Computed values

compound, space group, theory, exfoliation energy without relaxing the layer [meV/Å²], layer spacing in the crystal [Å], shortest contact between layers [Å]
MgZnBi, C2/m, r2SCAN+rVV10, 25.3, 7.29, 3.86